Computed values

1T-tantalum disulphide by SCAN+rVV10 => unit cell volume (3 atoms) 57.92 Å³, volume per atom 19.31 Å³
ordered Hf0.5Ti0.5Ni3 (space group No. 187) by r²SCAN => unit cell volume (8 atoms) 96.08 Å³
RbBr·H2O (space group No. 51) by r²SCAN+D3 => volume of the conventional unit cell (10 atoms) 226.3 Å³
BiAgF4 (space group No. 123) by HSE => unit cell volume (Z = 1) 93.15 Å³
AuPd2V (space group No. 123) by SevenNet-0 (machine-learned potential) => volume of the unit cell (Z = 1) 61.53 Å³
Sc2WC2 (space group C2/c) by MACE-MPA-0 (machine-learned potential) => unit cell volume 274.8 Å³, number of formula units Z 4, volume per atom 13.74 Å³
C14 Ru2Y by r²SCAN+rVV10 => cell volume (12 atoms) 209.4 Å³
RhRuP (space group No. 216) by r²SCAN => cell volume V 167.2 Å³, number of formula units Z 4, volume per atom 13.94 Å³
Mg2Hg2S3Se (space group P3m1) by HSE => unit cell volume 201.3 Å³, number of formula units Z 1, volume per atom 25.16 Å³
BiSrCaAsO6 (space group No. 146) by GGA-PBEsol => volume of the conventional unit cell (hexagonal axes) 396.9 Å³, number of atoms in the cell 30
Bi2Rh2Ba (space group No. 139) by r²SCAN => cell volume 265.3 Å³, number of formula units Z 2
NiFeMo4B4 (space group No. 12) by revPBE => volume of the conventional unit cell (20 atoms) 209.1 Å³, volume per atom 10.46 Å³
SnGe3O8 (space group P2) by GGA-PBEsol => cell volume V 118.8 Å³, number of formula units Z 1
In2GaAlAs4 (space group I-4) by GGA-PBEsol => unit cell volume 404.2 Å³, number of formula units Z 2
IrSrO4 (space group No. 15) by r²SCAN => conventional cell volume (24 atoms) 361.2 Å³
cubic potassium hexabromostannate(IV) by MACE-MPA-0+D3(BJ) (machine-learned potential) => cell volume V 1168 Å³, number of formula units Z 4
Pb2Ba (space group No. 166) by r²SCAN => conventional cell volume (hexagonal axes) 367.5 Å³, number of formula units Z 3, volume per atom 40.83 Å³
K2Fr2OI2 (space group No. 139) by r²SCAN+D3(BJ)-ATM => unit-cell volume (Z = 2) 572.3 Å³
Rb2SeBr4 (space group I4/mmm) by GGA-PBEsol => conventional cell volume 519.5 Å³, number of formula units Z 2
GaTi4O2S (space group No. 187) by MACE-MPA-0 (machine-learned potential) (remark: doubtful: it relaxed to a cell whose proportions differ from the given one's by over 8%) => unit cell volume 101.3 Å³, number of formula units Z 1, volume per atom 12.66 Å³
ordered W0.5Mo0.5PI (space group No. 26) by optB88-vdW => unit cell volume (12 atoms) 286.3 Å³, volume per atom 23.86 Å³
discandium carbide (space group No. 166) by HISS => volume of the unit cell (hexagonal axes) 157.7 Å³, number of atoms in the cell 9
AuPd2Nd (space group No. 123) by r²SCAN => unit-cell volume (Z = 1) 75.52 Å³
Mn2CaBaO5 (space group No. 123) by r²SCAN (remark: not the ground state) => cell volume V 113.4 Å³, number of atoms in the cell 9, volume per atom 12.59 Å³